DFT results

formula & symmetry & method & result \\
\hline
ordered Ba₂Al₀.₅Ga₀.₅Te₄ & Pm & GGA-PBEsol & volume of the unit cell (14 atoms) 493.3 Å³ \\
Ca₃Ga₂O₆ & I4/mmm & r²SCAN & unit cell volume (Z = 2) 268.9 Å³ \\
Ni₂Cu₄SnBi₇ & Pm & GGA-PBEsol & conventional cell volume (Z = 1) 304.6 Å³ \\
rocksalt AgBr & Fm3̄m & DFT-LDA & unit cell volume 177.9 Å³; number of formula units Z 4 \\
FeGaAl & I4mm & r²SCAN & cell volume V (6 atoms) 77.58 Å³ \\
NaPd₃B₂ & P6/mmm & r²SCAN & volume of the unit cell 80.46 Å³; number of formula units Z 1 \\
Cs₂KUSe₄ & P2/m & r2SCAN+rVV10 & cell volume (Z = 1) 282.4 Å³; volume per atom 35.30 Å³ \\
NbWO₄ & Pbcn & r2SCANh & volume of the unit cell 268.3 Å³; number of atoms in the cell 24 \\
cubic YOF & F4̄3m & PET-OMat-S (machine-learned potential) & cell volume 158.9 Å³; number of formula units Z 4 \\
HfSSe & P3m1 & DFT-LDA & volume of the unit cell 66.04 Å³; number of formula units Z 1; volume per atom 22.01 Å³ \\
CoPtO₂ delafossite & - & r²SCAN & unit cell volume (hexagonal axes, 12 atoms) 122.8 Å³ \\
AgZn2AlO4 & Pmn21 & r2SCAN+rVV10 & unit cell volume (Z = 2) 193.1 Å³; volume per atom 12.07 Å³ \\
Mg₄CdZnO₆ & C2/m & GGA-PBEsol & conventional cell volume (24 atoms) 241.2 Å³ \\
FeCoPdNi & Pmmm & GGA-PBEsol & unit cell volume 47.20 Å³; number of formula units Z 1 \\
VOF3 & Pnc2 & PET-OMat-S+D3(BJ) (machine-learned potential) & unit-cell volume (Z = 4) 273.5 Å³; volume per atom 13.68 Å³ \\
BaYAgSe₃ & Cmcm & PET-OMAD-S (machine-learned potential) & unit cell volume (Z = 4) 624.2 Å³ \\